## zinc indium gallium oxide (Zn4InGaO7) in No. 194
GGA-PBE results
volume of the unit cell: 318.8 Å³
number of formula units Z: 2

## ordered Ga0.5Al0.5As0.5Sb0.5 in No. 160
GGA-PBE results
unit cell volume (hexagonal axes): 320.6 Å³
number of atoms in the cell: 12